Simulation summary

1. MgRh2ZnGa2 (P-3m1): r2SCAN elastic shear modulus 39.9 GPa, Young's modulus (Y) 109 GPa, Poisson coefficient 0.37, mass density 8.38 g/cc, bulk modulus B 135 GPa, universal elastic anisotropy index 6.0
2. LaScPt (P4/nmm): r2SCAN elastic shear modulus 13.1 GPa, Young's modulus (Y) 37.1 GPa, Poisson coefficient 0.42, mass density 8.42 g/cc, bulk modulus B 78.7 GPa, universal elastic anisotropy index 2.7
3. CuMg14CoO16 (Pmmm): r²SCAN+U elastic shear modulus 122 GPa, Young's modulus (Y) 295 GPa, Poisson coefficient 0.21, mass density 4.00 g/cc, bulk modulus B 169 GPa, universal elastic anisotropy index 0.23
4. CaIrAs (Cmcm): r2SCAN elastic shear modulus 58.5 GPa, Young's modulus (Y) 149 GPa, Poisson coefficient 0.27, mass density 8.96 g/cc, bulk modulus B 106 GPa, universal elastic anisotropy index 0.63
5. Ba8Mg2Ag (C2/m): r2SCAN elastic shear modulus 6.4 GPa, Young's modulus (Y) 16.2 GPa, Poisson coefficient 0.27, mass density 3.84 g/cc, bulk modulus B 11.9 GPa, universal elastic anisotropy index 0.45
6. CuZnSn (F-43m): r2SCAN elastic shear modulus 32 GPa, Young's modulus (Y) 86 GPa
7. TbPtGa (Pnma): r2SCAN elastic shear modulus 33.2 GPa, Young's modulus (Y) 91.4 GPa, Poisson coefficient 0.38, mass density 12 g/cc, bulk modulus B 121 GPa, universal elastic anisotropy index 1.1
8. Sr2Ca4Bi3F2 (I4/mmm): r²SCAN+rVV10 elastic shear modulus 25.7 GPa, Young's modulus (Y) 64.0 GPa, Poisson coefficient 0.25, mass density 5.43 g/cc, bulk modulus B 42.0 GPa, universal elastic anisotropy index 0.21